First-principles data

Q: What does r²SCAN give for Cs2Cu3IrF12 (R-3m)?
A: The magnetisation is 0.080 T.

Q: What does r²SCAN give for Li2PdH5 (Cmcm)?
A: The interband ε2 (0.5 eV) is 0.59, the interband ε2 (0.75 eV) is 0.45, the interband ε2 (1 eV) is 0.40, the interband ε2 (1.25 eV) is 0.43, the interband ε2 (1.5 eV) is 0.44 and the interband ε2 (2 eV) is 0.39.

Q: What does r²SCAN give for CaLa2Pd (Cmcm)?
A: The field gradient Vzz (Ca) is 1.87 ×10²¹ V/m², the field gradient's asymmetry (Ca) is 0.06, the quadrupole coupling size (Ca) is 1.85 MHz, the highest NQR line (Ca) is 0.396 MHz, the field gradient Vzz (La) is 6.98 ×10²¹ V/m² and the field gradient's asymmetry (La) is 0.89.

Task: estimate the HSEsol result for BaCuBiSe3 (P21/m).
Answer: calculated smallest direct gap 1.538 eV

Q: What does r²SCAN give for Sc2In2Te3Se (R3m)?
A: The shear modulus is 23 GPa and the Young's modulus is 57 GPa.

Q: What does r2SCAN+rVV10 shifted to the HSE06 gap give for RbPH2Cl8 (P-1)?
A: The refractive index at long wavelengths is 1.75, the electronic permittivity is 3.07, the refractive index at 589 nm is 1.78, the birefringence at long wavelengths is 0.060, the birefringence at 589 nm is 0.062 and the Abbe number is 32.

Task: estimate the r²SCAN result for Ti2ZnN (P63/mmc) (at a temperature of 300 K).
Answer: frequency below which heat is carried (50%) 88 cm-1 and frequency below which heat is carried (90%) 232 cm-1

Q: What does r²SCAN give for MnAlSi (Pnma)?
A: The net magnetic moment is 0.00 μB/atom.

Task: estimate the r²SCAN result for NiCo4S8 (F-43m) (remark: The state that began with all its spins parallel has lost its moments, and lies 3.7 meV per spin above this order in r2SCAN, which is far less than parallel spins do in the model. So its spins don't follow the model, and none of these values can be relied on).
Answer: Neel temperature 48 K and magnon bandwidth 54 meV

Task: estimate the r2SCAN + SOC result for hole-type charge carriers in ScSeS (C2/m) (remark: The undoped crystal's own electrons and holes change the coefficient by 10 μV/K or more up to 10¹⁹ per cm³ at 600 K and up to 10²⁰ at 900 K, and the second set's often at heavier doping and lower temperature too. Those values hang on the gap, and on giving electrons and holes the same relaxation time. r2SCAN usually makes a gap too narrow. HSE06 gives these bands a gap of 0.89 eV).
Answer: highest power factor over relaxation time (300 K) 24 ×10¹⁰ W/(m K² s), highest power factor over relaxation time (600 K) 57 ×10¹⁰ W/(m K² s) and highest power factor over relaxation time (900 K) 79 ×10¹⁰ W/(m K² s)

Task: estimate the r2SCAN+rVV10 result for Na2Mg(SO3)2·2H2O (P-1).
Answer: electron mass (at 6° from [1−11]) 0.84 m_e, electron mass (at 7° from [1−1−1]) 1.0 m_e and electron mass (at 32° from the normal to the bc plane) 3.1 m_e

Q: What does r²SCAN give for BaCoSi (P4/nmm)?
A: The formation energy is -0.41 eV/atom.